* layered perovskite TiLaNaO4: HSE06 net moment per formula unit 0.00 μB
* Zr2BaF11 in Ibam, orthorhombic: r2SCAN net moment per formula unit 1.00 μB
* YCu2 in Imma: r2SCAN net moment per formula unit 0.00 μB
* Sn4Cs4Ge5 in I4mm, tetragonal: r²SCAN+rVV10 net moment per formula unit 0.00 μB
* Au2Ti in I4/mmm, tetragonal: PBEsol net moment per formula unit 0.28 μB
* NbCoLa2S6 in P4/mmm, tetragonal: PBE (remark: doubtful) net moment per formula unit 0.13 μB
* Al8Te12S3 in C2/c: r²SCAN+rVV10 net moment per formula unit 0.00 μB
* FeMnI6 in C2/m, monoclinic: r²SCAN+U+rVV10 net moment per formula unit 0.00 μB
* Ca2BaF6 in Immm, orthorhombic: HSE06 net moment per formula unit 0.00 μB
* SnNi4MnMgGe in F-43m, cubic: r2SCAN net moment per formula unit 4.43 μB
* YLiSe2 in R-3m, rhombohedral: r²SCAN+rVV10 net moment per formula unit 0.00 μB
* SrB4O7 in Pmn21, orthorhombic: r2SCAN net moment per formula unit 0.00 μB
* AlMnZr in Imma, orthorhombic: r2SCAN net moment per formula unit 2.39 μB
* Hg4InFeO7 in P63/mmc: r2SCAN (remark: another spin order may be lower) net moment per formula unit 4.77 μB
* Cd4CuMnSc2 in Amm2, orthorhombic: r2SCAN (remark: another spin order may be lower) net moment per formula unit 3.27 μB
* RbNaVI6 in P312: r²SCAN+U+rVV10 net moment per formula unit 0.00 μB